DFT results

formula	symmetry	system	theory	remark	result
BaCaSn	#129	-	DFT (r2SCAN)	-	formation energy -0.81 eV per atom
Mg2Ti3O8	#186	Ti-site Nb	hybrid DFT (HSE06)	further charges may be stable	(+/0) thermodynamic transition level above the valence band edge 3.71 eV; donor ionization energy (+/0) 0.68 eV